Simulation summary

| Compound | Symmetry | Theory | Remark | Alloy formation enthalpy from the P-4m2 parent compounds Al4Ni3Ag and Rh4Ni3Ag [meV atom⁻¹] |
|---|---|---|---|---|
| Al2Rh2Ni3Ag | P-4m2 | DFT (r2SCAN) | doubtful: it includes the strain energy of another functional's geometry | -262.2 |